Calculated properties

compound, symmetry, case, method, remark, result
monoclinic CaMn2F10, "C2, monoclinic", -, hybrid DFT (HSE06), -, electronic permittivity 2.31; refractive index 1.52; birefringence 0.015; reflectance below the gap 0.043; electronic polarisability 13.6 Å³ per formula unit
monoclinic PbMnBr2I2, "C2/m, monoclinic", on the lattice of PbCdBr2I2, r2SCAN+D3(BJ), -, mean distance to the nearest neighbour 2.843 Å; mean distance from the Mn site to its 6 nearest neighbours 2.868 Å
tetragonal Cs2CuF6 (101), "I4/mmm, tetragonal", "outermost layer Cs, subsurface 3 F", DFT (r2SCAN), -, outer atoms move out from slab middle (Cs) -0.08 Å
orthorhombic MoPt2 (013), "Immm, orthorhombic", -, DFT (r2SCAN), -, surface energy 2.4 J/m2
monoclinic BaZn2F6, "C2/m, monoclinic", -, DFT (r2SCAN), -, energy above hull 52 meV/atom; cohesive energy 4.23 eV/atom; density 4.43 g/cm³
monoclinic Ba2SiSe2S2, "P2_1/m, monoclinic", -, r2SCAN+rVV10, -, electron effective mass 0.64 m_e
tetragonal Li2WS4, "I-42m, tetragonal", -, rev-vdW-DF2, -, volume 24 Å³/atom
monoclinic C12H12Cl2N4O4Pd, "Cc, monoclinic", -, r2SCAN+SOC, -, valence spin splitting 8 meV; valence spin splitting coefficient α 0.05 eV Å; conduction spin splitting 0.00 meV
AuRu(PO4)2, P-1, -, DFT (r2SCAN), -, "sizes of spin moments (with spin-orbit coupling, Au) 0.39 μB; sizes of spin moments (with spin-orbit coupling, Ru) 1.13 μB"
BeSb2, C2/c, (111) surface, r2SCAN+rVV10, may be polar, surface energy 0.8 J/m2
Th3Cu4Si4, Immm, -, "Eliashberg theory (on r2SCAN's linear response, with PBEsol's spin-orbit correction)", -, "Sommerfeld coefficient γ in r2SCAN, with any correction for spin-orbit coupling 23.18 mJ/(mol K²); superconducting temperature by anisotropic Eliashberg theory in r2SCAN, with any correction for spin-orbit coupling 1.1 K; electron-phonon coupling λ 0.47; superconducting temperature by isotropic Eliashberg theory 0.8 K; London penetration depth without defects in r2SCAN, with any correction for spin-orbit coupling 78 nm; coherence length without defects in r2SCAN, with any correction for spin-orbit coupling 387 nm"
tetragonal Tl2RuOF5, "I4mm, tetragonal", -, r2SCAN shifted to the HSE06 gap, -, theoretical onset above band gap 0.14 eV; onset of direct absorption at 10 per μm 3.42 eV; direct absorption at 589 nm 0.00 per μm; efficiency of an ideal solar cell 0.5 μm thick by direct absorption 3.2 %